Simulation summary

CaPb2Br2Cl4 (Cm) by rVV10 -> atomic volume 31 Å^3/atom
Rb2Na2CmO4 (C2/m) by DFT-r2SCAN -> atomic volume 18 Å^3/atom
Ba2PbThO6 (P21/c) by DFT-r2SCAN -> atomic volume 17 Å^3/atom
La4B4Cl5 (C2/m) by DFT-r2SCAN -> atomic volume 22 Å^3/atom
SrCu2SiSe4 (I222) by DFT-r2SCAN -> atomic volume 24 Å^3/atom
Sr2Ca2Bi2S (I4/mmm) by r²SCAN+rVV10 -> atomic volume 34 Å^3/atom
Zr5Co3 (P63/mcm) by DFT-r2SCAN -> atomic volume 18 Å^3/atom
Tl4Ce3InSe8 (R-3m) by r²SCAN+rVV10 -> atomic volume 30 Å^3/atom
RbSnH (P21/m) by DFT-PBEsol -> atomic volume 29 Å^3/atom
RuCoSi4 (R-3m) by DFT-r2SCAN -> atomic volume 14 Å^3/atom
MgCoSn2V3(PO4)6 (P1) by r²SCAN+U -> atomic volume 13 Å^3/atom
Ca2Rh12Si7 (P-6) by DFT-r2SCAN -> atomic volume 15 Å^3/atom
Ba6Al2Se9 (I4/m) by r²SCAN+rVV10 -> atomic volume 31 Å^3/atom
Cu4Zr2Se5S (Cm) by PET-OMAD-S+D3(BJ) (machine-learned potential) -> atomic volume 19 Å^3/atom
BaTiAs2O8 (C2/m) by DFT-HSE06 -> atomic volume 15 Å^3/atom
TiVB2 (Amm2) by DFT-r2SCAN -> atomic volume 10 Å^3/atom
LaIrCo2 (C2/m) by optPBE-vdW -> atomic volume 19 Å^3/atom
ZnInGeAs3 (Cm) by r²SCAN+rVV10 -> atomic volume 24 Å^3/atom
Co3PdAs2 (P4mm) by DFT-r2SCAN -> atomic volume 13 Å^3/atom
VNbCN (I41md) by DFT-PBEsol -> atomic volume 10 Å^3/atom
Cs2RbKCd4Sb4 (C2/m), at 6 GPa by DFT-PBEsol -> atomic volume 28 Å^3/atom
WNbSiGe (Pmm2) by PET-OMAD-S (machine-learned potential) -> atomic volume 16 Å^3/atom
RbTlHg2Br8 (P-1) by r²SCAN+rVV10 -> atomic volume 34 Å^3/atom
Ba2MgF6 (I4/mmm) by SevenNet-0 (machine-learned potential) -> atomic volume 16 Å^3/atom
Mg2InSn3 (Cmmm) by DFT-r2SCAN -> atomic volume 25 Å^3/atom
C10Br8N2 (P21/c), at 2 GPa by optPBE-vdW -> atomic volume 19 Å^3/atom
MgZn3Te4 (P-4m2) by r²SCAN+rVV10 -> atomic volume 29 Å^3/atom
LaIrF6 (P-31c) by DFT-r2SCAN -> atomic volume 16 Å^3/atom
Sr2CuIrIn4 (Amm2) by DFT-r2SCAN -> atomic volume 24 Å^3/atom
Sr2CuNSe (P4/mmm) by DFT-r2SCAN -> atomic volume 21 Å^3/atom
Ag6AsPS8 (Pm), -1.6% uniaxial strain along [100] by CHGNet 0.3.0 (machine-learned potential) -> atomic volume 23 Å^3/atom
Fr2PdF5 (P4/mmm), -1% biaxial strain in the (001) plane by DFT-PBEsol -> atomic volume 22 Å^3/atom